compound & space group & theory & CIE L* & CIELAB a* (+ red, − green) & CIE b* & C* \\
\hline
Al2CuLaPd & P4/nmm & DFT (r2SCAN) & 79 & 0.00 & 3 & 3 \\
AuNiScZn & F-43m & DFT (r2SCAN) & 78 & 0.00 & 10 & 10 \\
Ba2GePd4Sn3 & P-4m2 & DFT (r2SCAN) & 83 & -5 & 24 & 24 \\
In2GaSn & P4/mmm & DFT (r2SCAN) & 95 & 0.00 & 0.00 & 1 \\
ScIr3Al2 & P4/mmm & DFT (r2SCAN) & 73 & 3 & 3 & 4 \\
L10 PdPt & - & DFT (r2SCAN) & 90 & 1 & 4 & 4 \\
Y3Ag2Si4 & C2/m & DFT (r2SCAN) & 75 & -1 & 3 & 3 \\
Mg2Pt3Zn & Cmmm & DFT (r2SCAN) & 81 & 1 & 4 & 4 \\
LaMg3Ag4 & R-3m & DFT (r2SCAN) & 84 & 1 & 0.00 & 1 \\
Mg2Pd5Si2Zn & P4/mbm & DFT (r2SCAN) & 77 & 4 & 7 & 8 \\
Si4Y3 & Cmcm & DFT (r2SCAN) & 77 & 3 & 0.00 & 3 \\
AuPd2Zn3 & P4/mmm & DFT (r2SCAN) & 85 & 5 & 17 & 18 \\
NiSi2Yb & Cmcm & DFT (r2SCAN) & 71 & -2 & 1 & 2 \\
Nb3VMn4 & P4/mmm & DFT (r2SCAN) & 81 & 0.00 & 0.00 & 0.00 \\
Sc4Cu3Au & Pmmm & DFT (r2SCAN) & 67 & 9 & 12 & 15 \\
Al2CrPd & P4/mmm & DFT (r2SCAN) & 74 & 3 & -2 & 4 \\
Ag6CuSe4 & I-42m & DFT (r2SCAN) & 62 & -3 & 0.00 & 3 \\
CaGa3Zn2 & P6/mmm & DFT (r2SCAN) & 84 & 3 & -6 & 7 \\
CaAg8Zn4 & I4/mmm & DFT (r2SCAN) & 92 & -1 & 2 & 2 \\
Ce2Ni5Zn2 & R-3m & DFT (r2SCAN) & 82 & 1 & 3 & 3 \\
Au2Dy2Sn & P42/mnm & DFT (r2SCAN) & 82 & -1 & 3 & 3 \\
Te2W & C2/m & r²SCAN+rVV10 & 68 & -1 & -3 & 3 \\
NbPdPtRu & Pmmm & DFT (r2SCAN) & 84 & 0.00 & 2 & 2 \\
Au6CaZn4 & P-6m2 & DFT (r2SCAN) & 92 & -2 & 8 & 8 \\
Au2Cu2Zn & C2/m & DFT (r2SCAN) & 86 & 6 & 19 & 20 \\
Pt2Sb2Sr & P4/nmm & DFT (r2SCAN) & 76 & -3 & 13 & 14 \\
Au2Cu5Ga2 & P-1 & DFT (r2SCAN) & 86 & 0.00 & 6 & 6 \\
HfNi2Zn3 & P6/mmm & DFT (r2SCAN) & 76 & 1 & 2 & 2 \\
FLa6N5 & C2/m & DFT (r2SCAN) & 43 & -8 & -12 & 14 \\
Nb2V3Si & R-3m & DFT (r2SCAN) & 83 & -2 & 6 & 6 \\
La2Pd6Si3 & P-62m & DFT (r2SCAN) & 77 & 0.00 & -2 & 2 \\
Ca3Pt7Si4 & C2/m & DFT (r2SCAN) & 75 & 3 & 0.00 & 3 \\